| compound | symmetry | method | result |
|---|---|---|---|
| K3TlLa2O6 | C2/m | r²SCAN | E_hull 40 meV/atom; atomization energy per atom 4.73 eV per atom; theoretical density 5.45 g/cm3; SOC-corrected formation energy -2.257 eV per atom |
| Rb4Pa3NpS12 | Im-3m | r²SCAN+rVV10 | E_hull 33 meV/atom; atomization energy per atom 5.01 eV per atom; theoretical density 4.83 g/cm3; SOC-corrected formation energy -1.737 eV per atom |
| Ni4B2S6O25 | P-3 | r²SCAN+U | E_hull 0.0 meV/atom; theoretical density 3.45 g/cm3 |
| Ca₃VN₃ | No. 63 | r²SCAN | E_hull 0.0 meV/atom; atomization energy per atom 4.88 eV per atom; theoretical density 3.20 g/cm3 |
| BaBiBSe₄ | No. 11 | r²SCAN+rVV10 | E_hull 42 meV/atom; atomization energy per atom 4.04 eV per atom; theoretical density 6.16 g/cm3; SOC-corrected formation energy -0.871 eV per atom |
| K(H₂SO₄)(HSO₄) | No. 14 | r²SCAN | E_hull 0.0 meV/atom; atomization energy per atom 4.05 eV per atom; theoretical density 2.22 g/cm3 |
| Rb₃NaTi₂Cl₉ | No. 8 | r²SCAN+U+rVV10 | E_hull 10 meV/atom; theoretical density 2.93 g/cm3 |
| CuZn₂F₆ | No. 136 | r²SCAN | E_hull 20 meV/atom; atomization energy per atom 3.66 eV per atom; theoretical density 5.00 g/cm3 |